r²SCAN+rVV10 predicts that SrBrCl [P21/m] has an average partial charge on strontium by Bader partitioning of 1.62 e, an average partial charge on bromine by Bader partitioning of -0.80 e and an average partial charge on chlorine by Bader partitioning of -0.82 e. PET-MAD-S 1.6 (machine-learned potential) predicts that ZnCaSi₃ [I4mm] has an E_f of -0.1 eV/atom. r²SCAN+U+rVV10 predicts that Ti₁₆GdNaGe₁₄O₄₈ [R3] (remark: the magnetic order is undecided) has a maximum magnetic moment on an individual atom of 6.86 μB, a spontaneous magnetization of 0.08 T and an energy of the lowest non-ferromagnetic order relative to the ferromagnetic state of 0.0 meV per magnetic atom. DFT-r2SCAN predicts that Ga₂ZnCu₆ [C2/m] has a C11 of 207 GPa, a C12 of 130 GPa, a C13 of 90.5 GPa, a C22 of 182 GPa, a C23 of 113 GPa and a C33 of 219 GPa. r²SCAN+D3 predicts that Ta₂CaO₆ [Pnma] has a calculated smallest direct band-gap energy E_g,dir of 4.13 eV. PBEsol0 gives LaAsS₄ [I4₁/a] a calculated minimum vertical band gap of 2.219 eV. HSEsol predicts that the AgRuTi₄ (110) surface [P4/mmm] (thickness t = 6.4 Å) has an electronic DOS in a window of about ±0.2 eV centered on the Fermi energy of 0.671 states/eV per atom. DFT-r2SCAN gives IrRh₂LaB [P4/mmm] a La-site V_zz of 3.84 ×10²¹ V/m², an EFG asymmetry parameter η at the La site of 0.00, an absolute value of the nuclear quadrupole coupling constant of lanthanum of 19.1 MHz, a maximum lanthanum nuclear quadrupole resonance (NQR) frequency of 4.10 MHz and a Rh-site V_zz of -4.73 ×10²¹ V/m².